formula  symmetry  functional  result
Al3C  R-3m  r²SCAN  unit cell volume (hexagonal axes, 12 atoms) 160.0 Å³; volume per atom 13.34 Å³
CoAl6  Cmcm  r²SCAN  unit cell volume 410.2 Å³; number of formula units Z 4
LaIr4Ge3P9  R3  r²SCAN  unit cell volume (hexagonal axes) 834.9 Å³; number of formula units Z 3
Li3PaS4  P2/c  r²SCAN  unit cell volume (Z = 2) 311.0 Å³
LiNdSe2  R-3m  r²SCAN+rVV10  unit cell volume (hexagonal axes, Z = 3) 294.1 Å³
Y2V3Ni  C2  r²SCAN  unit cell volume (Z = 2) 227.9 Å³
FeCoGa  P-3m1  r²SCAN  unit cell volume 71.76 Å³; number of formula units Z 2
TlInS  C2/m  PET-MAD-S 1.6 (machine-learned potential)  unit cell volume (12 atoms) 337.6 Å³
CsGaSe2  C2/c  PBEsol  unit cell volume 532.3 Å³; number of atoms in the cell 16
Zr4W  I4/m  HSE06  unit cell volume (10 atoms) 217.7 Å³
CaSmCuNiO6  R3  r²SCAN  unit cell volume (hexagonal axes, 30 atoms) 315.6 Å³; volume per atom 10.52 Å³
Pb2SiGe3  P3m1  r²SCAN  unit cell volume 335.9 Å³; number of formula units Z 2
Zr2MoSe3Te3  P3m1  r²SCAN+rVV10  unit cell volume (Z = 1) 235.9 Å³
Hf4CAs  I41md  r²SCAN  unit cell volume 471.2 Å³; number of formula units Z 4; volume per atom 19.63 Å³
Cu8Mn7FeO16  P-1  r²SCAN+U  unit cell volume 369.3 Å³; number of atoms in the cell 32
BaMgPF  P4/nmm  PBE0  unit cell volume (8 atoms) 177.1 Å³
Sr3CaAu2Zn6  Pm  r²SCAN  unit cell volume (12 atoms) 276.0 Å³
SrZn2As2  P-3m1  HSE06  unit cell volume (5 atoms) 113.2 Å³
SnPb2SeTe2  P-3m1  LDA  unit cell volume (6 atoms) 181.5 Å³; volume per atom 30.24 Å³
In5AlAs2P4  Pmm2  r²SCAN  unit cell volume (12 atoms) 307.4 Å³
YZnGa5  P4/mmm  HSE06  unit cell volume (Z = 1) 134.3 Å³
Sr2GaOsO6  Cmmm  r²SCAN  unit cell volume 480.8 Å³; number of formula units Z 4; volume per atom 12.02 Å³
LaRu2SiAs  I4mm  r²SCAN+SOC  unit cell volume (Z = 2) 182.0 Å³; volume per atom 18.20 Å³
GaSc2AlN4  P2/m  PBE  unit cell volume 82.64 Å³; number of formula units Z 1
PdSe2  Pa-3  SevenNet-0 (machine-learned potential)  unit cell volume 243.2 Å³; number of atoms in the cell 12
AgGa2Al2  R-3m  r²SCAN  unit cell volume (hexagonal axes) 254.1 Å³; number of atoms in the cell 15
Sn2TiGe3Se12  P1  PBEsol  unit cell volume (Z = 1) 497.9 Å³
Ti2CoCuAl4  R-3m  r²SCAN  unit cell volume (hexagonal axes, 24 atoms) 336.9 Å³
SrTiO3  P4mm  SevenNet-l3i5 (machine-learned potential)  unit cell volume 61.78 Å³; number of formula units Z 1
Sr2ZrSnO6  P4/mmm  PBE  unit cell volume 144.3 Å³; number of atoms in the cell 10
TaMo6  R-3  PBEsol  unit cell volume (hexagonal axes) 327.9 Å³; number of atoms in the cell 21
Ta3V3Si2Ge  P-6  SevenNet-l3i5 (machine-learned potential)  unit cell volume (9 atoms) 133.9 Å³; volume per atom 14.88 Å³